Crystal & Symmetry & Theory & Remark & Total magnetic moment per formula unit [μB] \\
\hline
CsTlAgF6 & I-4m2, tetragonal & DFT (r2SCAN) & - & 0.00 \\
NaRh2NbO6 & R-3, rhombohedral & DFT (r2SCAN) & - & 0.00 \\
NaV(SO4)2 & C2/m, monoclinic & r2SCAN+U & the magnetic order is undecided & 0.00 \\
cementite-type Cr3C & - & DFT (r2SCAN) & - & 0.03 \\
CoPt & Pm-3m, cubic & DFT-PBEsol & another spin order may be lower & 2.26 \\
Cd9Te7Se2 & F222, orthorhombic & r2SCAN+rVV10 & - & 0.00 \\
CoRuNi2Cu8 & I4/mmm, tetragonal & DFT (r2SCAN) & another spin order may be lower & 3.21 \\
TiP2S7 & C2, monoclinic & r2SCAN+rVV10 & - & 0.00 \\
Li4GdHg4 & I4/mmm, tetragonal & DFT (r2SCAN) & - & 7.65 \\
SrScIr & P4/nmm, tetragonal & DFT (r2SCAN) & - & 0.00 \\
Cs2MoOBr5 & I4mm, tetragonal & DFT (LDA) & another spin order may be lower & 1.00 \\
Nd2O2Se & P-3m1 & HSE06+D3 & 4f moments left out & 0.00 \\
La4C5Cl2 & C2/m, monoclinic & DFT (r2SCAN) & - & 0.00 \\
calcium silicon nitride & I-42d, tetragonal & DFT (r2SCAN) & - & 0.00 \\
NdOsSi3 & I4mm, tetragonal & DFT (r2SCAN) & 4f moments left out & 0.00 \\
Li2SeI6 & C2/m, monoclinic & r2SCAN+rVV10 & - & 0.00 \\
Ba7Al13 & P-3m1, trigonal & DFT (r2SCAN) & - & 0.00 \\
K3NbS4 & R3m & DFT (r2SCAN) & - & 0.00 \\
Bi6O13 & Imm2, orthorhombic & r2SCAN+D4 & - & 0.00 \\
Ba2InNbO6 & Fm-3m & DFT (r2SCAN) & - & 0.00 \\
Pt4PdNi7 & P-1, triclinic & DFT (r2SCAN) & - & 7.37 \\
SrAgVTe3 & P2_1/m, monoclinic & DFT (r2SCAN) & - & 2.05 \\
GdO(NO2) & Aem2, orthorhombic & r2SCAN+rVV10 & - & 0.00 \\
NiV4(PO4)6 & P-1 & r2SCAN+U & - & 0.00 \\